DFT results

BaMgPd2In4 (space group Amm2) | DFT (r2SCAN) | energy width ΔE of the hyperbolic window: 0.00 eV | mean ε2 over 800–2500 nm (interband only, no Drude term): 41
Ho2S3 (holmium sulfide) (space group Pnma) | DFT (r2SCAN) | average electron effective mass: 0.45 m0
Pb2SnS3 (lead tin sulfide) (space group Immm), (010) plane strained biaxially by +1% | hybrid DFT (HSE06) | computed bandgap energy: 0.44 eV
NbWSe2Te2 (space group P3m1), (0001) plane strained biaxially by +1% | rev-vdW-DF2 (remark: doubtful: the average over energy may be far from the value at the Fermi level itself, and can even change the other way) | density of states within about 0.4 eV of the Fermi energy: 0.478 states/eV per atom
Ta5GaGe2 (tantalum gallium germanide) (space group I4/mcm) | DFT (r2SCAN) | mean ε2 over 800–2500 nm (interband only, no Drude term): 33
intermetallic PuPt2In7 (space group I4/mmm) | DFT (r2SCAN) | DOS at E_F: 0.65 per eV per atom
largely disordered Tl on amorphous Al2O3 with 2 O/nm² between them | r²SCAN with HSE06 band edges (remark: a learned potential made the glass; doubtful) | p-type barrier height: 3.909 eV
FeRhPt2 (space group P4/mmm) | DFT (r2SCAN) | DOS at E_F: 0.66 per eV per atom
KMnO2 (space group I-42d) | hybrid DFT (HSE06) | average altermagnetic spin splitting (HSE06): 0.023 eV
NiCuZn2 (space group P4/mmm) | DFT (r2SCAN) | energy of the highest-frequency phonon mode: 32 meV
amorphous In0.7Ga0.3O1.5 on GaN | DFT (r2SCAN) (remark: a learned potential made the glass) | dielectric film density: 6.183 g/cc | insulator's high-frequency relative permittivity ε_∞: 4.175
Sr5Mn5O13 (strontium manganese oxide) (space group P4/m) | r²SCAN+U | Neel temperature: 230 K | mean-field ordering temperature: 479 K | Curie–Weiss θ: 170 K